DFT results

| formula | space group | system | theory | remark | result |
|---|---|---|---|---|---|
| BaInGeF | P4/nmm | holes | r2SCAN+SOC | The undoped crystal's own electrons and holes change the coefficient by 10 μV/K or more up to 10²⁰ per cm³ at 300 K, up to 10²¹ at 600 K and up to 10²¹ at 900 K, and the second set's often at heavier doping and lower temperature too. Those values, of which some even have their sign reversed, hang on the overlap, and on giving electrons and holes the same relaxation time. r2SCAN can close a real gap. HSE06 gives these bands no gap | absolute Seebeck coefficient S(T = 900 K) at doping level N = 1e+18 cm⁻³ 14 μV/K; absolute Seebeck coefficient S(T = 900 K) at doping level N = 1e+19 cm⁻³ 14 μV/K; absolute Seebeck coefficient S(T = 900 K) at doping level N = 1e+20 cm⁻³ 16 μV/K; absolute Seebeck coefficient S(T = 900 K) at doping level N = 1e+21 cm⁻³ 23 μV/K |
| Au2Bi | Fd-3m | electrons | r2SCAN+SOC | The undoped crystal's own electrons and holes change the coefficient by 10 μV/K or more up to 10²¹ per cm³ at 300 K, up to 10²¹ at 600 K and up to 10²¹ at 900 K, and the second set's often at heavier doping and lower temperature too. Those values hang on the overlap, and on giving electrons and holes the same relaxation time. r2SCAN can close a real gap | absolute Seebeck coefficient S(T = 900 K) at doping level N = 1e+18 cm⁻³ -4 μV/K; absolute Seebeck coefficient S(T = 900 K) at doping level N = 1e+19 cm⁻³ -4 μV/K; absolute Seebeck coefficient S(T = 900 K) at doping level N = 1e+20 cm⁻³ -4 μV/K; absolute Seebeck coefficient S(T = 900 K) at doping level N = 1e+21 cm⁻³ -7 μV/K |
| monoclinic AgB4O6F | C2 | conduction-band electrons | r2SCAN+SOC | - | absolute Seebeck coefficient S(T = 900 K) at doping level N = 1e+18 cm⁻³ -590 μV/K; absolute Seebeck coefficient S(T = 900 K) at doping level N = 1e+19 cm⁻³ -392 μV/K; absolute Seebeck coefficient S(T = 900 K) at doping level N = 1e+20 cm⁻³ -203 μV/K; absolute Seebeck coefficient S(T = 900 K) at doping level N = 1e+21 cm⁻³ -59 μV/K |
| Ba3Mg2Cu2P4 | P-3m1 | electrons | HSE06+SOC | - | absolute Seebeck coefficient S(T = 900 K) at doping level N = 1e+18 cm⁻³ -28 μV/K; absolute Seebeck coefficient S(T = 900 K) at doping level N = 1e+19 cm⁻³ -445 μV/K; absolute Seebeck coefficient S(T = 900 K) at doping level N = 1e+20 cm⁻³ -299 μV/K; absolute Seebeck coefficient S(T = 900 K) at doping level N = 1e+21 cm⁻³ -137 μV/K |
| rhombohedral silver bismuth disulfide (AgBiS2) | R-3m | conduction-band electrons | r2SCAN+SOC | The undoped crystal's own electrons and holes change the coefficient by 10 μV/K or more up to 10¹⁹ per cm³ at 600 K and up to 10²⁰ at 900 K, and the second set's often at heavier doping and lower temperature too. Those values, of which some even have their sign reversed, hang on the gap, and on giving electrons and holes the same relaxation time. r2SCAN usually makes a gap too narrow. HSE06 gives these bands a gap of 0.67 eV | absolute Seebeck coefficient S(T = 900 K) at doping level N = 1e+18 cm⁻³ 127 μV/K; absolute Seebeck coefficient S(T = 900 K) at doping level N = 1e+19 cm⁻³ 23 μV/K; absolute Seebeck coefficient S(T = 900 K) at doping level N = 1e+20 cm⁻³ -180 μV/K; absolute Seebeck coefficient S(T = 900 K) at doping level N = 1e+21 cm⁻³ -95 μV/K |
| BeBr2 | Ibam | holes | HSE06+SOC | - | absolute Seebeck coefficient S(T = 900 K) at doping level N = 1e+18 cm⁻³ 817 μV/K; absolute Seebeck coefficient S(T = 900 K) at doping level N = 1e+19 cm⁻³ 619 μV/K; absolute Seebeck coefficient S(T = 900 K) at doping level N = 1e+20 cm⁻³ 421 μV/K; absolute Seebeck coefficient S(T = 900 K) at doping level N = 1e+21 cm⁻³ 224 μV/K |
| tetragonal BaSr4Te5 | I4/mmm | conduction-band electrons | HSE06+SOC | - | absolute Seebeck coefficient S(T = 900 K) at doping level N = 1e+18 cm⁻³ -601 μV/K; absolute Seebeck coefficient S(T = 900 K) at doping level N = 1e+19 cm⁻³ -404 μV/K; absolute Seebeck coefficient S(T = 900 K) at doping level N = 1e+20 cm⁻³ -215 μV/K; absolute Seebeck coefficient S(T = 900 K) at doping level N = 1e+21 cm⁻³ -69 μV/K |
| orthorhombic ScPtP | Pnma | p-type transport | HSE06+SOC | - | absolute Seebeck coefficient S(T = 900 K) at doping level N = 1e+18 cm⁻³ -22 μV/K; absolute Seebeck coefficient S(T = 900 K) at doping level N = 1e+19 cm⁻³ -21 μV/K; absolute Seebeck coefficient S(T = 900 K) at doping level N = 1e+20 cm⁻³ -8 μV/K; absolute Seebeck coefficient S(T = 900 K) at doping level N = 1e+21 cm⁻³ 49 μV/K |
| orthorhombic RbSrCl3 | Pnma | conduction-band electrons | HSE06+SOC | - | absolute Seebeck coefficient S(T = 900 K) at doping level N = 1e+18 cm⁻³ -525 μV/K; absolute Seebeck coefficient S(T = 900 K) at doping level N = 1e+19 cm⁻³ -329 μV/K; absolute Seebeck coefficient S(T = 900 K) at doping level N = 1e+20 cm⁻³ -150 μV/K |
| NiAs-type magnesium selenide | - | conduction-band electrons | HSE06+SOC | - | absolute Seebeck coefficient S(T = 900 K) at doping level N = 1e+18 cm⁻³ -610 μV/K; absolute Seebeck coefficient S(T = 900 K) at doping level N = 1e+19 cm⁻³ -414 μV/K; absolute Seebeck coefficient S(T = 900 K) at doping level N = 1e+20 cm⁻³ -232 μV/K; absolute Seebeck coefficient S(T = 900 K) at doping level N = 1e+21 cm⁻³ -110 μV/K |
| rhombohedral Ba4PdO6 | R-3c | conduction-band electrons | HSE06+SOC | - | absolute Seebeck coefficient S(T = 900 K) at doping level N = 1e+18 cm⁻³ -812 μV/K; absolute Seebeck coefficient S(T = 900 K) at doping level N = 1e+19 cm⁻³ -614 μV/K; absolute Seebeck coefficient S(T = 900 K) at doping level N = 1e+20 cm⁻³ -415 μV/K; absolute Seebeck coefficient S(T = 900 K) at doping level N = 1e+21 cm⁻³ -213 μV/K |
| monoclinic BiAsSe3 | P2_1/m | conduction-band electrons | HSE06+SOC | - | absolute Seebeck coefficient S(T = 900 K) at doping level N = 1e+18 cm⁻³ -185 μV/K; absolute Seebeck coefficient S(T = 900 K) at doping level N = 1e+19 cm⁻³ -367 μV/K; absolute Seebeck coefficient S(T = 900 K) at doping level N = 1e+20 cm⁻³ -220 μV/K; absolute Seebeck coefficient S(T = 900 K) at doping level N = 1e+21 cm⁻³ -100 μV/K |